First-principles data

With SG4, we obtain for Si2CSn (space group Fmm2) a unit cell volume of 293.8 Å³ and a number of formula units Z of 4.

Calculations on triclinic Sr16Ca7TiGeW7O48 (space group P1) with r2SCANh yield a volume of the unit cell of 1098 Å³ and a number of formula units Z of 1.

Calculations on hcp copper (space group P63/mmc) with r²SCAN yield a unit cell volume (2 atoms) of 22.90 Å³.

Calculations on cubic ordered Hf0.75Ti0.25O2 (space group P-43m) with LDA yield a volume of the unit cell (12 atoms) of 123.8 Å³ and a volume per atom of 10.32 Å³.

With r²SCAN, we obtain for Sr2RuO5 (space group C2) a conventional cell volume (32 atoms) of 421.4 Å³.

With GGA-PBEsol, we obtain for tetragonal cobalt iridium silicide (CoIrSi4) (space group I41/amd) a volume of the unit cell of 331.0 Å³ and a number of formula units Z of 4.

Calculations on monoclinic vanadium nickel phosphide (V2NiP3) (space group C2/m) with GGA-PBE yield a cell volume of 318.0 Å³ and a number of atoms in the cell of 24.

With r²SCAN, we obtain for orthorhombic In2TeP (space group Imma) a volume of the conventional unit cell of 446.6 Å³ and a number of formula units Z of 4.